DFT results

When non-crystalline C80H20 (density 2.340 g/cm³) is calculated with r2SCAN+rVV10 (remark: a learned potential made the glass; this method failed its lab check; its conductivities tend to be low), the kAF (T = 100 K) is 0.412 W/(m K), the kAF (T = 150 K) is 0.742 W/(m K), the kAF (T = 200 K) is 1.07 W/(m K), the kAF (T = 250 K) is 1.35 W/(m K), the kAF (T = 400 K) is 1.97 W/(m K) and the kAF (T = 500 K) is 2.22 W/(m K).
We ran r2SCAN+rVV10 on Ca4Pd3Bi8 (P-4m2) and found that its Drude plasma energy ħΩ_p is 4.28 eV, its rms electron group velocity at EF is 6.14 ×10⁵ m/s, its ρ·λ is 19.1 ×10⁻¹⁶ Ω m², its minimum plasma frequency is 1.77 eV, its highest plasma frequency ωp in any direction is 5.09 eV and its ρλ product along the best axis is 14.0 ×10⁻¹⁶ Ω m².
When YSc2SbTe3 (P21/m) is calculated with r2SCAN+rVV10, the incompressibility is 46 GPa.
We ran r2SCAN+U shifted to the HSE06 gap on Na3Co(CO3)2Cl (Fd-3) and found that its refractive index extrapolated to infinite wavelength is 1.59, its high-frequency dielectric constant ε∞ is 2.52, its real part of the complex refractive index at 589 nm is 1.61, its Abbe's number is 50, its photon energy hν at the 1 per micron onset of direct absorption is 5.42 eV and its calculated absorption edge offset above Eg is 0.96 eV.
When TlGaSiO4 (P31c) is calculated with DFT (r2SCAN), the effective mass of electrons is 0.81 m_0.
When Hf2Pt2ZnCd (P-1) is calculated with mBEEF, the electronic DOS in a window of about ±0.4 eV centered on the Fermi energy is 0.391 states/eV per atom.
We ran r2SCAN+SOC on BaTiP2 (R-3m) (on the lattice of BaHfP2) and found that its calculated band gap is 0.00 eV.
We ran r2SCAN+rVV10 on KBeTiTe3 (P21/m) and found that its saturation magnetisation μ_0M_s is 0.067 T and its spin polarization of the density of states at the Fermi level is 100 %.
We ran r2SCAN+U+rVV10 shifted to the HSE06 gap on FeZrBr7 (Pc) and found that its principal index of refraction at λ = 589 nm with vibration direction 36° from c is 2.05, its refractive index n along [010] at λ = 589 nm is 2.15 and its n(589 nm) at 49° from the a axis is 2.15.
We ran DFT-PBEsol on Mn4Al4SiGe3 (I4mm) and found that its calculated band gap is 0.00 eV.
When Y2PdAg (P4/mmm) (+2% biaxial strain in the (110) plane, other dimensions held) is calculated with DFT (LDA), the calculated band gap is 0.00 eV.
We ran r2SCAN with HSE06 band edges on Te_As in iridium triarsenide (Im-3) (remark: further charges may be stable) and found that its zero-phonon line (ZPL) for electron capture at q = +1 is 0.42 eV, its lattice relaxation energy for electron capture by the +1 charge state is 0.17 eV, its mean energy of the phonons coupled to electron capture by a center of charge +1 is 19 meV, its HR factor S, lower limit (e⁻ capture, charge state +1) is 9.0, its classical electron capture barrier for charge state +1 is 0.09 eV and its PL peak position for radiative electron capture by the +1 charge state is 0.25 eV.
We ran DFT-PBEsol on NaMg2AlS4 (I-42m) (+2.4% biaxial strain in the (100) plane) (remark: without LO-TO splitting) and found that its highest phonon wavenumber at q = 0 (without LO–TO splitting) is 430 cm^-1.
We ran DFT (r2SCAN) on Ho3Pt (Pnma) and found that its DOS at the Fermi level is 0.90 per eV per atom.
When the O 1s core level of HfZrO4 (P-1) is calculated with hybrid DFT (HSE06), the EB referred to the valence-band maximum (VBM) is 526.60 eV.
When MgZn3Al3 (P63/m) is calculated with DFT (r2SCAN), the ε″ (interband, 0.5 eV) is 251, the ε″ (interband, 0.75 eV) is 132, the ε″ (interband, 1 eV) is 82, the ε″ (interband, 1.25 eV) is 61, the ε″ (interband, 1.5 eV) is 46 and the ε″ (interband, 2 eV) is 23.